Calculated properties

According to r²SCAN, CuScSeTe (R3m) (-1.5% uniaxial strain along [11-20]) has a cell parameter a of 4.351 Å, a c-axis lattice parameter of 19.97 Å, a calculated density of 4.849 g cm⁻³, a mean nearest-neighbor separation of 2.574 Å, a shortest bond length from Se to its first coordination sphere of 2.550 Å and a longest center-to-vertex distance in the Se coordination polyhedron of 2.641 Å.